We ran r2SCAN on MgRhCuAu (F-43m) and found that its ratio of absorption cross-section to particle volume for a small sphere suspended in water at wavelengths of 400 to 700 nm is 19 μm²/μm³ and its ratio of absorption cross-section to particle volume for a small sphere suspended in water at wavelengths of 700 to 1350 nm is 5.2 μm²/μm³.
We ran r2SCAN with HSE06 band edges on a Li atom occupying a Zn lattice site in stannite CZTSe (in the growth limit that most favours this defect) and found that its formation energy at the VBM for charge state 0 is 0.58 eV and its formation energy at the VBM for charge state -1 is 0.63 eV.
We ran r2SCAN on ScZrFe$_4$ (F$\bar{4}$3m) and found that its total magnetic moment per atom is 1.16 μB/atom.
When a neutral N vacancy (site 4 of 8) in InAl3N4 (Pm) (32-atom cell) is calculated with r2SCAN, the calculated largest gap near E$_F$ is 2.142 eV and the calculated energy of the lowest unoccupied state relative to the highest occupied state is 0.158 eV.
We ran r2SCAN+U on colquiriite-type LiCaNiF$_6$ and found that its total magnetic moment per atom is 0.00 μB/atom.
We ran r2SCAN+U and HSE06 on Zn$_3$MnO$_4$ (Pmn2$_1$) and found that its elastic constant C$_{11}$ is 193 GPa, its elastic constant C$_{12}$ is 123 GPa, its elastic constant C$_{13}$ is 112 GPa, its elastic constant C$_{22}$ is 193 GPa, its elastic constant C$_{23}$ is 112 GPa and its elastic constant C$_{33}$ is 201 GPa.
When TiFe$_2$Al$_5$ (I4/mmm) (double counting: fixed, kelvin: 600) is calculated with r2SCAN+DMFT at 600 K with a fixed double counting, paramagnetic, the E$_g$ (DMFT, paramagnetic) is 0.0 eV.
We ran r2SCAN+rVV10 on C$_7$H$_{15}$BrN$_2$O (P2$_1$) and found that its electric field gradient V$_{zz}$ at O is -16.5 ×10²¹ V/m², its (V$_{xx}$ − V$_{yy}$)/V$_{zz}$ at the O site is 0.95, its magnitude of the O quadrupole coupling constant is 10.2 MHz, its highest NQR transition frequency for O is 2.73 MHz, its electric field gradient V$_{zz}$ at Br is 4.33 ×10²¹ V/m² and its (V$_{xx}$ − V$_{yy}$)/V$_{zz}$ at the Br site is 0.54.
When Al$_2$Si$_2$TeSe (P2/m) is calculated with rev-vdW-DF2, the calculated bandgap energy is 0.98 eV.
We ran SG4 on Sc$_2$HfN (Immm) and found that its average DOS within approximately ±0.2 eV of the Fermi level is 0.816 states/eV per atom and its ⟨v$_F$⟩ is 2.797 10⁵ m/s.
When Hf$_2$MoPt (Fm$\bar{3}$m) is calculated with r2SCAN, the volume is 17.8 A^3/atom.
When MgZn2O3 (Imm2) is calculated with r2SCAN (remark: signs depend on the cell's orientation), the Pockels coefficient r$_{42}$ is -2.15 pm/V, the Pockels coefficient r$_{51}$ is 2.14 pm/V, the Pockels coefficient r$_{23}$ is -2.14 pm/V, the Pockels coefficient r$_{13}$ is 1.87 pm/V and the Pockels coefficient r$_{33}$ is 0.09 pm/V.
We ran PET-OMat-S+D3(BJ) (machine-learned potential) on ScSbSe$_2$S (Pm) and found that its incompressibility is 36 GPa.
When the (100) surface of SrLaO2(O2) (Cm) (ending in O over O, O and Sr, from the bulk band edges) is calculated with HSE06, the conduction band minimum below the vacuum level is 4.37 eV.
We ran r2SCAN on LiLuCuAl (F$\bar{4}$3m) and found that its ratio of absorption cross-section to particle volume for a small sphere suspended in water at wavelengths of 400 to 700 nm is 13 μm²/μm³ and its ratio of absorption cross-section to particle volume for a small sphere suspended in water at wavelengths of 700 to 1350 nm is 4.0 μm²/μm³.
We ran Boltzmann equation in PET-MAD, on a structure that the potential relaxed and DFT didn't on yttrium scandate (R$\bar{3}$) (temperature: 300, grain: 20) and found that its ratio of coherences' conductivity κ$_C$ to total lattice thermal conductivity at 300 K (Boltzmann equation, machine-learned force field) is 4.52 %, its four-phonon scattering fraction for heat-carrying phonons at 300 K (BTE, MLIP) is 3.3 %, its phonon mean free path at 50% cumulative lattice thermal conductivity at 300 K (BTE, machine-learning potential) is 66.1 nm, its κ$_L$ along a at 300 K (MLIP, BTE) is 9.68 W/(m K), its BTE-calculated LTC along the b axis at 300 K using a machine-learning force field (MLFF) is 9.68 W/(m K) and its κ$_{ph}$ ∥ c (300 K, BTE, ML potential) is 9.80 W/(m K). As measured, YScO3 (cubic sesquioxide, Ia-3) has a thermal conductivity of 4.1 W/(m K) (single crystal, undoped).
When a Bi atom occupying a Si lattice site in beta-silicon nitride is calculated with r2SCAN with HSE06 band edges, the ZPL position for electron capture by a center of charge 0 is 3.86 eV, the relaxation energy for electron capture in charge state 0 is 0.92 eV, the average phonon energy for electron capture in charge state 0 is 96 meV, the lower limit on the Huang–Rhys factor for electron capture by a center of charge 0 is 9.6, the classical electron capture barrier for charge state 0 is 2.35 eV and the luminescence band maximum for radiative capture of an electron by the defect with charge 0 is 2.94 eV.
We ran r2SCAN on G-phase Ta$_6$Co$_{16}$Si$_7$ and found that its modulus of rigidity is 141 GPa and its Young's modulus of elasticity is 355 GPa.
When the dilute limit of P doping in titanium monosilicide (Cmcm) is calculated with r2SCAN (remark: it replaces Si), the ΔH$_{sol}$ at saturation is 0.60 eV and the volume difference relative to the pure host is -2.4 Å³ per solute atom.
We ran r2SCAN on a Hf$_3$NbC$_4$(01$\bar{1}$8) slab (R$\bar{3}$m) (top layer Hf$_3$NbC$_4$, then Hf$_3$NbC$_4$) and found that its displacement of surface carbon atoms away from the middle of the slab is 0.00 Å, its displacement of surface hafnium atoms away from the middle of the slab is -0.07 Å and its displacement of surface niobium atoms away from the middle of the slab is -0.22 Å.
When RbSc3F10 (Pmma) is calculated with r2SCAN, the electric field gradient V$_{zz}$ at Rb is -3.41 ×10²¹ V/m², the (V$_{xx}$ − V$_{yy}$)/V$_{zz}$ at the Rb site is 0.78, the magnitude of the Rb quadrupole coupling constant is 11.0 MHz and the highest NQR transition frequency for Rb is 6.05 MHz.
When Ni$_8$Al$_2$As (Immm) is calculated with r2SCAN, the real part of the dielectric function at 633 nm is -6.5 and the absorptive part ε$_2$ of the complex permittivity for 633 nm light is 17.
When an Al atom occupying a Sn lattice site in AgCuZnSnTe$_4$ (I$\bar{4}$) (in the growth limit that most favours this defect) is calculated with r2SCAN+rVV10 with HSE06 band edges, the formation energy at the VBM for charge state 0 is 0.29 eV and the formation energy at the VBM for charge state -1 is 0.35 eV.
When C$_{28}$H$_{22}$Br$_4$O$_4$ (P$\bar{1}$) is calculated with r2SCAN+rVV10, the effective hole mass along a direction 14° from the a axis is 0.54 m₀ and the hole effective mass m$_h$* at 20° from the (001) normal is 6.5 m₀.
We ran HSE06 on Zr$_6$Cr$_3$Ir$_2$Pd (Cmmm) and found that its E$_f$ is -0.33 eV/atom.
When AlTaS4 (P2/m) is calculated with HSE06, the calculated smallest valence-to-conduction band separation at the same k-point is 0.57 eV, the calculated SOC-corrected band gap is 0.54 eV and the calculated min. direct gap (incl. SOC) is 0.54 eV.
We ran r2SCAN+rVV10 with HSE06 band edges on P21/c LaVO4(010) on P-6m2 InSe(0001) and found that its hole barrier from LaVO$_4$ into InSe is -2.38 eV and its electron barrier from InSe into LaVO$_4$ is 1.64 eV.
When CsCrSnSe$_4$ (Pm) is calculated with HSE06, the calculated smallest valence-to-conduction band separation at the same k-point is 1.51 eV and the calculated SOC-corrected band gap is 1.02 eV.
When KPd$_2$O$_3$ (R$\bar{3}$m) is calculated with r2SCAN + spin-orbit coupling (remark: The undoped crystal's own electrons and holes change the coefficient by 10 μV/K or more up to 10¹⁹ per cm³ at 600 K and up to 10²⁰ at 900 K, and the second set's often at heavier doping and lower temperature too. Those values hang on the gap, and on giving electrons and holes the same relaxation time. r2SCAN usually makes a gap too narrow. HSE06 gives these bands a gap of 1.71 eV), the conductivity-to-relaxation-time ratio (undoped, a direction, 300 K) is 0.00044 ×10¹⁸ per Ω m s, the conductivity-to-relaxation-time ratio (undoped, a direction, 600 K) is 0.14 ×10¹⁸ per Ω m s, the conductivity-to-relaxation-time ratio (undoped, a direction, 900 K) is 1.1 ×10¹⁸ per Ω m s, the σ$_{cc}$/τ at zero doping and T = 300 K is 8.3e-06 ×10¹⁸ per Ω m s, the σ$_{cc}$/τ at zero doping and T = 600 K is 0.0020 ×10¹⁸ per Ω m s and the σ$_{cc}$/τ at zero doping and T = 900 K is 0.012 ×10¹⁸ per Ω m s.
We ran r2SCAN on Zr9Mo4B (P63/mmc) and found that its total magnetic moment per atom is 0.00 μB/atom.
We ran r2SCAN on TiSb2 (I4/mcm) and found that its electric field gradient V$_{zz}$ at Ti is -2.45 ×10²¹ V/m², its (V$_{xx}$ − V$_{yy}$)/V$_{zz}$ at the Ti site is 0.00, its magnitude of the Ti quadrupole coupling constant is 14.6 MHz, its highest NQR transition frequency for Ti is 3.14 MHz, its electric field gradient V$_{zz}$ at Sb is -19.4 ×10²¹ V/m² and its (V$_{xx}$ − V$_{yy}$)/V$_{zz}$ at the Sb site is 0.37.
We ran r2SCAN on Sc$_2$Co$_3$Pt (P6$_3$/mmc) and found that its ratio of absorption cross-section to particle volume for a small sphere suspended in water at wavelengths of 400 to 700 nm is 14 μm²/μm³ and its ratio of absorption cross-section to particle volume for a small sphere suspended in water at wavelengths of 700 to 1350 nm is 4.4 μm²/μm³.